| crystal | space group | functional | remark | result |
|---|---|---|---|---|
| Ir5RhSn8 | P1 | DFT-r2SCAN | - | unit-cell volume (14 atoms) 281.1 Å³ |
| Nb4Ir4Ga2BiSb | I-4 | PBE0 | - | unit-cell volume (24 atoms) 456.2 Å³ |
| CaLaAgTe3 | P21/m | PET-OMat-S+D3(BJ) (machine-learned potential) | - | unit-cell volume 360.9 Å³; number of atoms in the cell 12 |
| YCuNiS4 | P-1 | r2SCAN+rVV10 | - | unit-cell volume (Z = 8) 1070 Å³; volume per atom 19.10 Å³ |
| Ba4MgO5 | P4/nmm | DFT-r2SCAN | - | unit-cell volume 376.8 Å³; number of atoms in the cell 20 |
| Hg7Se5Te2 | R3m | PET-OMat-S+D3(BJ) (machine-learned potential) | - | unit-cell volume (hexagonal axes) 1307 Å³; number of formula units Z 3; volume per atom 31.12 Å³ |
| Ba2MnH7 | Cm | HISS+SOC | - | unit-cell volume (20 atoms) 258.7 Å³ |
| LiNi3 | Pm-3m | PET-OMat-S (machine-learned potential) | - | unit-cell volume (4 atoms) 42.87 Å³ |
| cubic PbF2 | - | r2SCAN+rVV10 | - | unit-cell volume 204.6 Å³; number of atoms in the cell 12; volume per atom 17.05 Å³ |
| Zr2AuGa3 | R-3m | DFT-r2SCAN | - | unit-cell volume (hexagonal axes) 313.7 Å³; number of formula units Z 3 |
| CsAuC2 | P4/mmm | DFT-HSE06 | - | unit-cell volume 122.0 Å³; number of atoms in the cell 4; volume per atom 30.51 Å³ |
| CuAuAl | I4mm | DFT-r2SCAN | - | unit-cell volume (Z = 2) 86.16 Å³ |
| C49-TiSi2 | - | DFT-PBEsol | - | unit-cell volume (Z = 4) 166.9 Å³ |
| LaGdV2O6 | P4/mmm | DFT-r2SCAN | not the ground state | unit-cell volume (Z = 1) 116.1 Å³ |
| Pt9AuAl2 | P4/mmm | DFT-r2SCAN | - | unit-cell volume 181.1 Å³; number of formula units Z 1 |
| Tl3TaS4 | I-43m | LAK | - | unit-cell volume (Z = 2) 498.1 Å³ |
| 3C-SiC | F-43m | rSCAN | - | unit-cell volume 82.64 Å³; number of atoms in the cell 8 |
| LaNbO4 | P2/c | DFT-PBE | - | unit-cell volume (Z = 2) 167.9 Å³ |
| TaRh2Zn | Fm-3m | DFT-PBEsol | - | unit-cell volume 230.3 Å³; number of atoms in the cell 16 |
| In2Ga4ScAlSe12 | P1 | DFT-r2SCAN | - | unit-cell volume (Z = 1) 485.8 Å³ |
| Sc2IrZn | Fm-3m | SCAN+rVV10 | - | unit-cell volume 271.6 Å³; number of formula units Z 4; volume per atom 16.98 Å³ |
| AuAlTe2 | I-42d | DFT-PBEsol | - | unit-cell volume (16 atoms) 471.4 Å³ |
| La2SbTe | R-3m | r2SCAN+rVV10 | - | unit-cell volume (hexagonal axes) 411.6 Å³; number of formula units Z 3; volume per atom 34.30 Å³ |
| Al3B5N8 | Pmm2 | rev-vdW-DF2 | - | unit-cell volume 164.0 Å³; number of atoms in the cell 16; volume per atom 10.25 Å³ |